{"formula": "tetragonal Hf-Sn compound Hf₃Sn", "sg": "I4/mmm", "xc": "a learned potential, harmonic, on a structure that the potential relaxed and DFT didn't", "MLIP ratio of the top to the bottom of the first phonon gap (1 if gapless)": 1, "vibrational zero-point energy calculated with a machine learning force field [meV/atom]": 21.1, "vibrational entropy at 298 K by a learned potential [J/(mol K)]": 166.0}
{"formula": "tetragonal Y-Fe-Ga compound YFe₄Ga₈", "sg": "I4/mmm", "xc": "DFT (r2SCAN)", "convex hull distance ΔE_hull [meV/atom]": 21, "atomization energy per atom [eV per atom]": 3.74, "total DOS at the Fermi energy [per eV per atom]": 0.40, "band value of the electronic specific heat coefficient [mJ/(mol K²)]": 12.3, "density [g/cm^3]": 7.51}
{"formula": "orthorhombic Ni-Pt-Al compound NiPt₄Al", "sg": "Cmmm", "xc": "DFT (r2SCAN)", "convex hull distance ΔE_hull [meV/atom]": 0.0, "atomization energy per atom [eV per atom]": 5.70, "total DOS at the Fermi energy [per eV per atom]": 0.51, "band value of the electronic specific heat coefficient [mJ/(mol K²)]": 7.14, "density [g/cm^3]": 16.94, "spin-orbit-corrected formation energy per atom [eV per atom]": -0.512}
{"formula": "Ba2RhIrGe2", "sg": "P-4m2", "xc": "r2SCAN+rVV10", "convex hull distance ΔE_hull [meV/atom]": 0.0, "atomization energy per atom [eV per atom]": 5.05, "total DOS at the Fermi energy [per eV per atom]": 0.44, "band value of the electronic specific heat coefficient [mJ/(mol K²)]": 6.18, "density [g/cm^3]": 7.01, "spin-orbit-corrected formation energy per atom [eV per atom]": -0.700}
{"formula": "orthorhombic calcium zirconium fluoride (Ca₅Zr₃F₂₂)", "sg": "P2₁2₁2", "xc": "DFT (r2SCAN)", "constant-volume heat capacity at 50 K [J/(mol K)]": 93, "constant-volume heat capacity at 100 K [J/(mol K)]": 285, "constant-volume heat capacity at 200 K [J/(mol K)]": 531, "constant-volume heat capacity at 298 K [J/(mol K)]": 633, "constant-volume heat capacity at 600 K [J/(mol K)]": 717, "constant-volume heat capacity at 1000 K [J/(mol K)]": 735}
{"formula": "monoclinic Sr₃Si₂P₄", "sg": "C2/c", "xc": "r2SCAN+rVV10", "phonon entropy at 50 K [J/(mol K)]": 24.3, "phonon entropy at 100 K [J/(mol K)]": 81.0, "phonon entropy at 200 K [J/(mol K)]": 183.6, "phonon entropy at 298 K [J/(mol K)]": 259.2, "phonon entropy at 600 K [J/(mol K)]": 406.8, "phonon entropy at 1000 K [J/(mol K)]": 518.4}
{"formula": "tetragonal calcium iridium nickel phosphide (CaIrNiP₂)", "sg": "I4̄m2", "case": "(100) face, t_film = 5.9 Å", "xc": "PBEsol+DMFT", "Sommerfeld parameter γ [mJ/(mol K²)]": 7.520}
{"formula": "amorphous Sb50Ga13Ge7S30", "xc": "r2SCAN+rVV10", "remark": "a learned potential made the glass; the alloy has partly unmixed", "vibrational entropy at 300 K [k_B per atom]": 4.73, "zero-point vibrational energy (ZPVE) [meV/atom]": 28.8}